Calculated properties

Compound  Space group  Theory  Result
PdHg2Zn  Pmm2  optB88-vdW  cell volume (Z = 1) 77.10 Å³; volume per atom 19.27 Å³
B2 MnNi  Pm-3m  MEAM (force field)  volume of the unit cell 23.36 Å³; number of formula units Z 1
orthorhombic SnHf₂N₄  Cmcm  HSE06 hybrid DFT  unit-cell volume (28 atoms) 335.6 Å³
β-Ga₂O₃  -  GGA-PBEsol  conventional cell volume (20 atoms) 211.6 Å³